Computed values

According to optB88-vdW, TaV2N3 [R32] has a calculated VBM–CBM gap of 0.00 eV.
According to r2SCAN+rVV10, BaPTa [P4/nmm, tetragonal] has an unscreened free-carrier plasma energy ħω_p of 2.59 eV, a minimum unscreened plasma energy over polarizations of 1.31 eV, a lowest plasmon excitation energy of 11.88 eV, a solar absorptance α<sub>s</sub> (opaque) of 58 %, a daylight transmission at 10 nm thickness of 43 % and a hyperbolic spectral bandwidth Δ(ħω) of 0.00 eV.
According to r2SCAN+rVV10, AmCl<sub>6</sub>Fr<sub>2</sub>Na [Fm-3m, cubic] has a spin splitting between the valence band edges of 1.64 eV and an absolute difference between majority- and minority-spin CBM energies of 2.57 eV.
At the RPA@r2SCAN level, Rh<sub>3</sub>Sb [Pm-3m, cubic] shows a ΔH<sub>f</sub> of -0.29 eV atom⁻¹.
According to r2SCAN+rVV10, the (10-10) face of Cu<sub>3</sub>Sn [P6<sub>3</sub>/mmc, hexagonal] has a WF of 4.55 eV.
According to DFT-r2SCAN, AlSrZn<sub>3</sub> [I4mm, tetragonal] has a reflectivity at 450 nm of 50 %, a reflectivity at 550 nm of 69 %, a reflectivity at 633 nm of 64 % and a reflectivity at 650 nm of 63 %.
At the DFT-r2SCAN level, EuHfO<sub>7</sub>Si<sub>2</sub> [C2, monoclinic] shows a volume per atom of 12.8 Å^3/atom.
At the r2SCAN with HSE06 band edges level, interstitial H in YMo2SbO9 [C2/c] (in the growth that favours it most) shows an E<sub>f</sub>(q = +1, E<sub>F</sub> = E<sub>VBM</sub>) of -1.33 eV, an E<sub>f</sub>(q = 0, E<sub>F</sub> = E<sub>VBM</sub>) of 1.48 eV and an E<sub>f</sub>(q = -1, E<sub>F</sub> = E<sub>VBM</sub>) of 4.68 eV.
At the DFT-r2SCAN level, CaBi2TeO8 [Cmmm] shows a ΔH<sub>f</sub> of -1.45 eV atom⁻¹.
At the DFT-r2SCAN level, RbZrTi4NbSi10As2 [Imm2] shows a magnetic moment per atom of 0.00 μ_B/atom.
According to GFN1-xTB (tight binding), hcp ruthenium ((0001)-plane biaxial strain: -0.8%) (remark: without LO-TO splitting) has an ω<sub>max</sub>(Γ) of 196 cm^-1.
At the r2SCAN + SOC level, C7H13ClN2O [P-1] shows a valence-band spin splitting of 0.00 meV, a coefficient α of the SOC-induced valence-band spin splitting of 0.00 eV Å, a SOC-induced conduction-band spin splitting of 0.00 meV and a spin-splitting coefficient α<sub>CB</sub> of 0.00 eV Å.
At the r2SCAN+rVV10 shifted to the HSE06 gap level, INpO [P4/nmm, tetragonal] shows a direct absorption edge (α = 1 μm⁻¹) of 2.94 eV, a calculated optical absorption onset relative to E<sub>g</sub> of 0.12 eV, a direct absorption edge (α = 10 μm⁻¹) of 2.97 eV, a linear absorption coefficient (direct transitions, 589 nm) of 0.00 per μm and a maximum theoretical PV efficiency for a 0.5-micrometer-thick absorber (direct absorption only) of 5.1 %.
At the r2SCAN+rVV10 level, Cs<sub>3</sub>Mo<sub>2</sub>RbS<sub>8</sub> [P-3m1, trigonal] shows a m<sub>e</sub>* (DOS) of 3.7 m_e, a conduction-band effective DOS at 300 K of 1.8e+20 cm^-3, a gap to the next-higher conduction band of 0.11 eV, a m<sub>h</sub>* of 3.0 m_e, a hole density-of-states effective mass of 8.0 m_e and a 300 K effective density of valence-band states N<sub>V</sub> of 5.6e+20 cm^-3.
At the r2SCAN with HSE06 band edges level, copper in an interstitial position (Cu<sub>i</sub>) in cristobalite-type boron phosphate [I-4, tetragonal] (in the growth regime where the defect forms most readily) (remark: further charges may be stable) shows a midgap formation energy of 2.63 eV.
At the DFT-PBEsol level, Au<sub>3</sub>CuNi<sub>6</sub>Zn<sub>2</sub> [C2/m, monoclinic] shows an average distance d<sub>avg</sub> from Zn to the 12 nearest atoms of 2.610 angstrom and an average distance d<sub>avg</sub> from Cu to the 12 nearest atoms of 2.603 angstrom.
According to DFT-r2SCAN, Ge<sub>4</sub>La<sub>5</sub>Y [R-3, rhombohedral] (remark: the magnetic order is undecided) has a largest atom-resolved magnetic moment of 0.08 Bohr magnetons, a μ<sub>0M</sub> of 0.04 T and an absolute spin polarisation at the Fermi level of 3 %.
According to HSE06 + SOC, holes in Sb<sub>2</sub>Se<sub>2</sub>Te [R-3m, rhombohedral] has a highest power factor normalised by the relaxation time at 300 K of 25 ×10¹⁰ W/(m K² s), a highest power factor normalised by the relaxation time at 600 K of 50 ×10¹⁰ W/(m K² s) and a highest power factor normalised by the relaxation time at 900 K of 74 ×10¹⁰ W/(m K² s).
According to r2SCAN+rVV10, Bi<sub>2</sub>Ca<sub>2</sub>OSr<sub>2</sub> [I4/mmm, tetragonal] has an average self-force constant of Sr of 62 N/m, an average self-force constant of Ca of 89 N/m, an average self-force constant of Bi of 78 N/m and an average self-force constant of O of 77 N/m.
According to DFT-r2SCAN, the 197Au nuclear gamma resonance (NGR) spectrum of AuS<sub>4</sub>Ti<sub>2</sub> [Fd-3m, cubic] has a quadrupole splitting ΔE<sub>Q</sub> of Au of 0.00 mm/s.
At the r2SCAN+rVV10 level, the (310) face of lithium nitrate [P4<sub>3</sub>32, cubic] shows a surface formation energy of 0.25 J m-2.
According to r2SCAN+rVV10, BaFTe [C2/m, monoclinic] has a volume per atom of 27.6 Å^3/atom.
At the r2SCAN+U level, CoO<sub>6</sub>TeZn [P-31c, trigonal] (remark: without LO-TO splitting) shows an ω<sub>max</sub>(Γ) of 699 cm^-1.
At the HSE06 + SOC level, Cu<sub>2</sub>Mg<sub>2</sub>Sb<sub>4</sub>Sr<sub>3</sub> [P-3m1, trigonal] shows an intrinsic Seebeck coefficient at 300 K with DOS scattering of 953 μV/K, an intrinsic Seebeck coefficient at 600 K with DOS scattering of 494 μV/K and an intrinsic Seebeck coefficient at 900 K with DOS scattering of 336 μV/K.
According to DFT-r2SCAN, N<sub>3</sub>Sn<sub>4</sub>Sr<sub>12</sub> [P4/mmm, tetragonal] has a μ<sub>0M</sub> of 0.026 T and a degree of spin polarisation at the Fermi energy of -10 %.
According to DFT-r2SCAN, SiO2 [C222] has an upper limit of the phonon spectrum of 1278 cm^-1, a highest LO phonon frequency at Γ of 1277 cm^-1, a ⟨ω<sub>ph</sub>⟩ of 564 cm^-1, an equivalent Debye temperature for the first phonon frequency moment of 1083 K, a largest gap in the phonon spectrum of 241 cm^-1 and a vibrational zero-point energy of 105.0 meV/atom. When SiO2 (quartz, P3121) is measured, the Debye temperature is 560 K (single crystal, low-temperature limit).
According to G0W0@r2SCAN, Ca<sub>2</sub>CuY [Cmcm, orthorhombic] (start: r²SCAN) has an excited-electron lifetime at 2 eV from one-shot GW of 2.7 fs, an inelastic mean free path of electrons at 2 eV from one-shot GW of 0.8 nm, an inelastic lifetime τ of 2 eV holes in the G0W0 approximation of 2.3 fs, an inelastic scattering length of holes at 2 eV in the G0W0 approximation of 1.1 nm and an inelastic mean free path of electrons at 5 eV from one-shot GW of 0.2 nm.
At the DFT-r2SCAN level, gallium [Cmcm, orthorhombic] shows an interband part of Im ε(ω) at a photon energy of 3 eV of 12 and an interband part of Im ε(ω) at a photon energy of 5 eV of 1.6.
At the HSE03 level, AtCaHO [C2/m, monoclinic] shows a volume per atom of 22.9 Å^3/atom.
According to r2SCAN+SOC, MgYSiGe2 [P3m1] has a volume per atom of 21.4 Å^3/atom.
According to r2SCAN with hybrid band edges, the 4H-SiC–a-Si<sub>0.8</sub>Al<sub>0.2</sub>O<sub>1.38</sub>N<sub>0.35</sub> interface (remark: a learned potential made the glass; this method failed a lab check: barrier for electrons) has an electron tunneling barrier of 2.269 eV.
According to r2SCAN+U, Rb2UCl4F2 [C2/m] has a hull distance of 11 meV/atom and a calculated density of 3.95 g/cm3.